DFT results

1. tetragonal ScNbO₄ (P-4m2, tetragonal): PET-OMat-S+D3(BJ) (machine-learned potential) unit-cell volume 64.42 Å³, number of atoms in the cell 6
2. monoclinic Na₂ScMnSe₄ (P2/m, monoclinic): DFT-r2SCAN unit-cell volume 177.9 Å³, number of formula units Z 1
3. tetragonal Cs₂Mg₂AsSb (P4mm, tetragonal): N12 unit-cell volume (6 atoms) 200.3 Å³
4. Sc3GaO6 (R-3): DFT-r2SCAN unit-cell volume (hexagonal axes, Z = 6) 681.6 Å³
5. Cu2ReCl6 (R-3): optB88-vdW unit-cell volume (hexagonal axes, 27 atoms) 587.8 Å³
6. cubic Mg₃ZnSe₄ (Pm-3m, cubic): PBE+D3 unit-cell volume 163.8 Å³, number of formula units Z 1
7. Hf6AuSn (Pm-3): PET-OMat-S (machine-learned potential) unit-cell volume 168.5 Å³, number of formula units Z 1
8. ScTi4N5 (I4/m): DFT-r2SCAN unit-cell volume 196.0 Å³, number of atoms in the cell 20
9. tetragonal FeTaO₄ (I4₁md, tetragonal): r2SCAN+U unit-cell volume 267.4 Å³, number of formula units Z 4, volume per atom 11.14 Å³
10. tetragonal GaAl₂BN₄ (I-4, tetragonal): PET-MAD-S 1.6+D3(BJ) (machine-learned potential) unit-cell volume 148.1 Å³, number of atoms in the cell 16, volume per atom 9.254 Å³
11. tetragonal YPd₂Si₂ (I4/mmm, tetragonal): vdW-DF-cx unit-cell volume 169.3 Å³, number of formula units Z 2
12. monoclinic H₂SO₄ (C2/c, monoclinic): rVV10 unit-cell volume (28 atoms) 303.0 Å³